Task: estimate the DFT (r2SCAN) result for YZr3Ir2 (Pmc21).
Answer: redness a* less yellowness b* -2.8